Task: estimate the r²SCAN with HSE06 band edges result for interstitial F in SrVO2(SeO3)F in Pbca (in the growth that favours it most).
Answer: formation energy (charge +1, Fermi level at VBM) -0.79 eV, formation energy (charge 0, Fermi level at VBM) 1.56 eV and formation energy (charge -1, Fermi level at VBM) 4.23 eV

Task: estimate the DFT (LDA) result for Al$_{3}$InBSb$_{5}$ in R3m.
Answer: E$_{f}$ 0.1 eV per atom

Q: What does DFT (r2SCAN) give for V$_{3}$GaNiSe$_{8}$ in R3m?
A: The mean Bader effective charge Q$_{B}$ of Ni is 0.65 e, the mean Bader effective charge Q$_{B}$ of Ga is 1.05 e, the mean Bader effective charge Q$_{B}$ of V is 1.40 e and the mean Bader effective charge Q$_{B}$ of Se is -0.74 e.

Q: What does r²SCAN+rVV10 give for amorphous Sn$_{0.53}$Si$_{0.27}$Ga$_{0.2}$O$_{x}$ (remark: a learned potential made the glass)?
A: The ε$_{∞}$ is 3.50 and the static relative permittivity is 10.9.

Q: What does DFT (r2SCAN) give for In$_{6}$Sr in P4/nbm (remark: metallic, and in good metals electrons carry most of the heat)?
A: The ratio of bulk to shear moduli (K/G) is 2.52, the P-wave velocity V$_{P}$ is 3.03 km/s, the transverse sound velocity is 1.54 km/s, the mean acoustic wave velocity is 1.73 km/s, the Debye temperature T$_{D}$ is 169 K and the glass limit of κ$_{lat}$ is 0.37 W/m-K.

Task: estimate the DFT (r2SCAN) result for Au$_{8}$Cu$_{2}$Pt in C2/m.
Answer: volume-normalised absorption cross-section of a small spherical particle in water over 400–700 nm 25 μm²/μm³ and volume-normalised absorption cross-section of a small spherical particle in water over 700–1350 nm 4.1 μm²/μm³

Q: What does r²SCAN+U give for NpRb$_{2}$I$_{2}$Br$_{4}$ in I4/mmm?
A: The 4p-projected electron count per Rb site in the occupied bands is 6.0, the centre of gravity of the occupied Rb 4p states with respect to the top of the valence band is -9.94 eV, the 6d-projected electron count per Np site in the occupied bands is 2.3, the 5f-projected electron count per Np site in the occupied bands is 3.9, the centre of gravity of the occupied Np 5f states with respect to the top of the valence band is -1.03 eV and the 5p-projected electron count per I site in the occupied bands is 5.4.

Q: What does DFT (r2SCAN) give for the (100) surface of Sr2C3 in Fdd2 (ending in SrC over C)?
A: The surface energy per unit area is 1.1 J m-2.

Q: What does DFT (r2SCAN) give for HfSi$_{2}$ in P6$_{2}$22?
A: The density of states at the Fermi energy including spin-orbit interaction is 0.33 per eV per atom and the SOC-corrected cohesive energy is 5.57 eV per atom.

Q: What does DFT (r2SCAN) give for V$_{2}$Nb in P6$_{3}$/mmc?
A: The stiffness matrix element C$_{11}$ is 265 GPa, the stiffness matrix element C$_{12}$ is 160 GPa, the stiffness matrix element C$_{13}$ is 164 GPa, the stiffness matrix element C$_{33}$ is 259 GPa and the stiffness matrix element C$_{44}$ is 37.0 GPa.

Q: What does OFR2 give for RhKSe$_{2}$ in P$\bar{3}$m1?
A: The conduction-band effective mass is 0.37 m0.

Task: estimate the r²SCAN+rVV10 result for PrSF(001) with a MnPd(001) overlayer.
Answer: shortest interatomic distance across the interface 2.71 Å

Task: estimate the DFT (r2SCAN) result for Al$_{3}$B$_{8}$ in Fmmm (spin-orbit: if heavy).
Answer: Allen–Dynes logarithmic average frequency 58.0 meV, clean-limit λ$_{L}$ (r2SCAN, SOC-corrected where applicable) 31 nm, ξ$_{clean}$ (r²SCAN, incl. spin-orbit coupling correction, if any) 321 nm, relative spread of the superconducting gap over the Fermi surface (r2SCAN, with any SOC correction) 75 % and λ$_{ep}$⟨(ħω)²⟩ in r²SCAN, including any correction for spin–orbit coupling 2480 meV²

Q: What does HSE06+BSE give for GeF4 in C2/c?
A: The electron–hole binding energy of the lowest direct excitonic state is 3.765 eV, the energy of the lowest optically active exciton is 5.288 eV and the refractive index n at 589 nm with electron-hole interaction is 1.440.

Q: What does hybrid DFT (HSE06) give for HoAgTe2 in P-421m?
A: The Seebeck coefficient S of the undoped material at 900 K is 55 μV K⁻¹.

Task: estimate the BEEF-vdW result for PbAuTeF in P4/nmm.
Answer: conduction-band effective mass 0.29 m0

Task: estimate the DFT (r2SCAN) result for GdRuC2 in Cmcm.
Answer: mean Bader effective charge Q$_{B}$ of Gd 1.69 e, mean Bader effective charge Q$_{B}$ of Ru 0.05 e and mean Bader effective charge Q$_{B}$ of C -0.87 e

Q: What does DFT (r2SCAN) give for pseudocubic Si3P4 in P-43m?
A: The average on-site force constant of Si is 228 N/m and the average on-site force constant of P is 188 N/m.

Task: estimate the r²SCAN+rVV10 result for C$_{2}$H$_{3}$N$_{3}$O$_{4}$SZn in P$\bar{1}$.
Answer: stiffness matrix element C$_{45}$ -1.2 GPa, stiffness matrix element C$_{46}$ 3.7 GPa and stiffness matrix element C$_{56}$ 3.9 GPa

Q: What does DFT (r2SCAN) give for Ru$_{6}$V$_{3}$Ta in P2$_{1}$/m?
A: The DOS at the Fermi level is 0.54 per eV per atom.

Q: What does hybrid DFT (HSE06) give for PdSrO$_{3}$ in P6$_{3}$mc?
A: The theoretical direct band gap is 3.54 eV and the theoretical energy gap including spin-orbit interaction is 3.27 eV.

Task: estimate the DFT (LDA) result for IrTaSr in P4/nmm.
Answer: average DOS within approximately ±0.2 eV of the Fermi level 0.729 states/eV per atom

Task: estimate the r²SCAN+SOC result for holes in Ag3Sn2Ge3P6 in I-43m (remark: The undoped crystal's own electrons and holes change the coefficient by 10 μV/K or more up to 10¹⁸ per cm³ at 300 K, up to 10²⁰ at 600 K and up to 10²⁰ at 900 K, and the second set's often at heavier doping and lower temperature too. Those values, of which some even have their sign reversed, hang on the gap, and on giving electrons and holes the same relaxation time. r2SCAN usually makes a gap too narrow. HSE06 gives these bands a gap of 0.49 eV).
Answer: Seebeck coefficient at 300 K and a carrier concentration of 1e+18 cm⁻³ 560 μV K⁻¹, Seebeck coefficient at 300 K and a carrier concentration of 1e+19 cm⁻³ 431 μV K⁻¹, Seebeck coefficient at 300 K and a carrier concentration of 1e+20 cm⁻³ 231 μV K⁻¹ and Seebeck coefficient at 300 K and a carrier concentration of 1e+21 cm⁻³ 36 μV K⁻¹

Q: What does DFT (r2SCAN) give for AlBeB in F$\bar{4}$3m?
A: The magnetization M is 0.0 μB per atom.

Task: estimate the DFT (r2SCAN) result for FeW$_{2}$B$_{2}$ in Immm.
Answer: volume per atom 10 Å³ per atom

Task: estimate the hybrid DFT (HSE06) result for RuKO$_{3}$ in P2$_{1}$/c (+1% (001) biaxial strain, out-of-plane dimension fixed) (remark: doubtful: two programs disagree under PBEsol).
Answer: magnetization M 0.2 μB per atom

Task: estimate the r²SCAN+rVV10 shifted to the HSE06 gap result for CuK$_{2}$CsS$_{2}$ in Pnnm.
Answer: static refractive index n(0) 1.91, ε$_{inf}$ 3.64, refractive index at a wavelength of 589 nm 1.98, long-wavelength birefringence 0.133, birefringence value (Δn) at λ = 589 nm 0.164 and ν$_{d}$ 16

Q: What does r²SCAN+rVV10 give for CeCs$_{2}$Se$_{2}$Cl$_{2}$ in I4/mmm?
A: The DOS effective mass m$_{d}$* of the conduction band is 44 m0, the electron effective density of states (Nc) at 300 K is 7.4e+21 cm^-3, the energy of the next conduction band above the lowest one is 0.04 eV, the effective mass (holes) is 0.56 m0, the m$_{dh}$* is 1.5 m0 and the effective density of states in the valence band at 300 K is 4.5e+19 cm^-3.

Q: What does r²SCAN+rVV10 give for Pt$_{2}$AsTe in R3m?
A: The reflectivity at 450 nm is 57 %, the reflectivity at 550 nm is 63 %, the reflectivity at 633 nm is 67 % and the reflectivity at 650 nm is 67 %.

Task: estimate the hybrid DFT (HSE06) result for PuHgBr$_{6}$ in C2/m.
Answer: theoretical direct band gap 1.57 eV

Task: estimate the DFT (r2SCAN) result for VPaO$_{4}$ in Cmmm.
Answer: T$_{Curie}$ 40 K, T$_{ord}$ (mean field) 64 K, Weiss temperature 64 K, magnon bandwidth 33 meV, D$_{sw}$ 42 meV Å² and magnetic exchange stiffness (A$_{ex}$) 0.43 pJ/m

Task: estimate the DFT (r2SCAN) result for Fe$_{2}$MgB$_{4}$ in Immm.
Answer: stiffness matrix element C$_{44}$ 183 GPa, stiffness matrix element C$_{55}$ 179 GPa and stiffness matrix element C$_{66}$ 159 GPa